Computed values

| Formula | Space group | System | Functional | Remark | Result |
|---|---|---|---|---|---|
| tetragonal ordered InAs₀.₅P₀.₅ | #122 | holes | r²SCAN+SOC | The undoped crystal's own electrons and holes change the coefficient by 10 μV/K or more up to 10¹⁸ per cm³ at 600 K and up to 10¹⁹ at 900 K, and the second set's often at heavier doping and lower temperature too. Those values hang on the gap, and on giving electrons and holes the same relaxation time. r2SCAN usually makes a gap too narrow. HSE06 gives these bands a gap of 0.88 eV | Seebeck coefficient at 600 K (doping 1e+18 per cm³) 574 μV/K; Seebeck coefficient at 600 K (doping 1e+19 per cm³) 391 μV/K; Seebeck coefficient at 600 K (doping 1e+20 per cm³) 212 μV/K; Seebeck coefficient at 600 K (doping 1e+21 per cm³) 85 μV/K |
| cubic Sr₃AsCl₃ | #221 | - | r²SCAN+rVV10 | - | field gradient's asymmetry (Cl) 0.00; quadrupole coupling size (Cl) 7.88 MHz; highest NQR line (Cl) 3.94 MHz |
| orthorhombic potassium lithium sulphate | #33 | - | DFT (r2SCAN) | - | quadrupole coupling size (Li) 0.060 MHz; highest NQR line (Li) 0.030 MHz; field gradient Vzz (S) 0.174 ×10²¹ V/m²; field gradient's asymmetry (S) 0.66; quadrupole coupling size (S) 0.292 MHz; highest NQR line (S) 0.156 MHz |
| rhombohedral GaCoFe₃ | #166 | double counting: fixed, bands: r2scan, kelvin: 600 | r²SCAN+DMFT at 600 K with a fixed double counting | - | magnetic ions' share of the states at the poorer edge of the gap by DMFT, taken as 0 if there is no gap or a wide band sets it 0.00 %; mean lasting moment of the Fe atoms by DMFT 1.80 μB |
| LaNi4Si | Cmmm | - | DFT-LDA | - | bulk modulus 166 GPa |
| ordered Hf₀.₅Zr₀.₅O₂ | #88 | - | DFT (PBEsol) | - | bulk modulus 198 GPa |
| triclinic TeSe₃O | #1 | (010) plane strained biaxially by -1% | hybrid DFT (HSE06) | - | lowest optical phonon at the zone centre (negative if imaginary) 32.35 cm⁻¹ |
| orthorhombic Pd₃Y₂ | #71 | - | DFT (r2SCAN) | - | states at the Fermi level 0.53 per eV per atom |
| tetragonal In₃NiLa | #107 | - | DFT (r2SCAN) | - | quadrupole coupling size (Ni) 1.42 MHz; highest NQR line (Ni) 0.712 MHz |
| trigonal IrGaLaO₆ | #163 | absolute temperature 300 K | DFT (r2SCAN) | - | median free path (heat carriers) 15 nm; median speed (heat carriers) 2.6 km/s; median lifetime (heat carriers) 6.0 ps |
| monoclinic AcLaK₂S₄ | #10 | - | r²SCAN+rVV10 | - | theoretical least direct gap with spin-orbit coupling 2.98 eV |
| tetragonal Ga₃Cs | #119 | electrons | HSE06+SOC | - | highest power factor over relaxation time (with a coefficient of at least 100 microvolt per K, 900 K) 49 ×10¹⁰ W/(m K² s) |
| monoclinic CoY₂Ge₃ | #8 | - | DFT (r2SCAN) | - | volume 19.1 Å³/atom |
| tetragonal Cu₆Mg₂As₅ | #139 | - | DFT (r2SCAN) | - | permittivity at 633 nm (ε1) -6.8; permittivity at 633 nm (ε2) 8.8 |
| cubic ordered Cd₀.₇₅Zn₀.₂₅Se | #215 | electrons | HSE06+SOC | - | Seebeck coefficient at 600 K (doping 1e+18 per cm³) -314 μV/K; Seebeck coefficient at 600 K (doping 1e+19 per cm³) -138 μV/K |
| Al₂O₃ covered by crystalline Zr₃Sc, interfacial oxygen 4.5 nm⁻² | - | - | DFT (r2SCAN) | a learned potential made the glass; this method failed its lab check | effective work function 3.394 eV |